First-principles data

r²SCAN gives SrHfF6 (Fm-3m, cubic) (at the lattice parameters of CaHfF6) an average nearest-neighbor distance of 2.007 Å and an average Sr-site bond length (6 nearest neighbors) of 2.286 Å.
HSE06 predicts that hexagonal diamond Si (P63/mmc, hexagonal) (sheared by +0.75% between the [11-20] and [0001] axes) has an average nearest-neighbor distance of 2.349 Å, a shortest Si–neighbor distance in the first coordination shell of 2.349 Å and a longest Si bond length in the first coordination shell of 2.369 Å.
r²SCAN predicts that HfV2N (P4/nmm, tetragonal) (at the lattice parameters of HfTa2N) (remark: doubtful) has an average nearest-neighbor distance of 2.397 Å and a first-shell ⟨d⟩ at the V site of 2.721 Å.
GGA-PBEsol gives Fe2Co3Sn (P-3m1, trigonal) (at the lattice parameters of Fe2Co3Ga) an average nearest-neighbor distance of 2.353 Å and an average Sn-site bond length (8 nearest neighbors) of 2.463 Å.
GGA-PBEsol predicts that a (100) film of MgRh2Zn2 (about 14 Å thick (on the ordered crystal's own axes), with Cd for the outermost Zn) has an average nearest-neighbor distance of 2.563 Å, a geometric thickness (center to center of the outermost atoms) of 13.54 Å and a separation between a replacement atom and the closest atom in the rest of the thin film of 2.704 Å.
r²SCAN+rVV10 predicts that Ga3B4N4P3 (R3m, rhombohedral) (at the lattice parameters of Al3B4N4P3) has an average nearest-neighbor distance of 1.797 Å and a first-shell ⟨d⟩ at the Ga site of 1.890 Å.
r²SCAN predicts that LaRh2Si2(100) surface (I4/mmm, tetragonal) (film 6.1 angstroms in thickness) has an average nearest-neighbor distance of 2.517 Å, a geometric slab thickness excluding atomic radii of 4.319 Å and a shortest interatomic distance d_min of 2.326 Å.
r²SCAN predicts that CrSi (P213, cubic) (+3% equibiaxial strain in (111), other strain components zero) has an average nearest-neighbor distance of 2.322 Å, a shortest Cr–neighbor distance in the first coordination shell of 2.297 Å and a longest Cr bond length in the first coordination shell of 2.916 Å.
r²SCAN gives Ag2Ni3In (R-3m, rhombohedral) (at the lattice parameters of Mg2Ni3In) an average nearest-neighbor distance of 2.644 Å and an average Ag-site bond length (16 nearest neighbors) of 2.985 Å.
r²SCAN gives the (010) surface of SrPt2SnAs (P21/m) (6.7 Å film) an average nearest-neighbor distance of 2.679 Å, a geometric slab thickness excluding atomic radii of 4.846 Å and a shortest interatomic distance d_min of 2.399 Å.
r²SCAN gives SrZnGa(11-20) surface (P63/mmc, hexagonal) (film 9.1 angstroms in thickness) an average nearest-neighbor distance of 2.750 Å, a geometric slab thickness excluding atomic radii of 6.700 Å and a shortest interatomic distance d_min of 2.457 Å.
r²SCAN gives Ca6Pd2Ge(10-10) surface (P-62m, hexagonal) (film 20.1 angstroms in thickness) an average nearest-neighbor distance of 2.963 Å, a geometric slab thickness excluding atomic radii of 19.09 Å and a shortest interatomic distance d_min of 2.699 Å.
r²SCAN predicts that WFe2 (Fd-3m, cubic) has an average nearest-neighbor distance of 2.524 Å, a cell length a of 6.750 Å and an average Fe-site bond length (6 nearest neighbors) of 2.386 Å.
r²SCAN predicts that BaSrSc2Se6 (Cm) (on the lattice of BaSrSc2Te6) has an average nearest-neighbor distance of 2.670 Å and a first-shell ⟨d⟩ at the Se site of 3.087 Å.
r²SCAN gives the (100) surface of Ni2HfGe2 (I4/mmm) (5.7 Å film) an average nearest-neighbor distance of 2.376 Å, a geometric slab thickness excluding atomic radii of 4.474 Å and a shortest interatomic distance d_min of 2.221 Å.
HSE06 predicts that Cs2PbBrI3(010) surface (Immm, orthorhombic) (film 9.3 angstroms in thickness) has an average nearest-neighbor distance of 3.318 Å, a geometric slab thickness excluding atomic radii of 6.479 Å and a shortest interatomic distance d_min of 2.979 Å.